Calculated properties

formula; space group; system; observed; method; result
1T-CoS2; -; -; CoS2 (cattierite, Pa-3): density 4.82 g/cm³ (from X-ray cell); r2SCAN+rVV10; "density 4.57 g/cc; ΔE vs. competing phases 138 meV/atom; cohesive energy 4.08 eV per atom; N(E_F) 0.72 per eV per atom"
BaAg; Pnma; -; -; r2SCAN meta-GGA; "shortest Ag–Ag distance 2.96 Å; Ba–Ag nearest-neighbor distance 3.46 Å"
WNiP2; P6_3/mmc; -; -; r2SCAN meta-GGA; theoretical bandgap energy 0.00 eV
CuNb2O6; Pbcn; -; -; r2SCAN meta-GGA; "high-frequency edge of the phonon DOS 908 1/cm; zone-center wavenumber ν_LO of the highest longitudinal mode 908 1/cm; average phonon frequency 373 1/cm; equivalent Debye temperature for the first phonon frequency moment 715 K; widest phononic band gap 0 1/cm; zero-point energy 69.4 meV/atom"
Y3Cu2Ga7; Cmmm; -; -; r2SCAN meta-GGA; "CIE 1976 lightness 79; CIELAB a* (+ red, − green) 3; color parameter b* 2; metric chroma C*_ab 3"
ordered ZnTe0.25Se0.75; Pmn2_1; -; -; r2SCAN+rVV10; "maximum acousto-optical figure of merit n⁶p²/(ρv³) for longitudinal sound waves 4.74 10⁻¹⁵ s³/kg; maximum Brillouin figure of merit n⁷p²/(ρv) 26.9 10⁻⁹ m² s/kg; pressure derivative of the average refractive index (dn/dP) -2.10 10⁻³ per GPa; max. stress optical coefficient (SOC) 18.3 per TPa"
Y5ScSiSe3S2; Cm; -; -; r2SCAN meta-GGA; cell volume per atom 22.7 Å3/atom
In2TeSe; P-6m2; (0001) surface, ending in Te over In, from the bulk band edges; -; HSE06 hybrid DFT; surface electron affinity (EA) 4.58 eV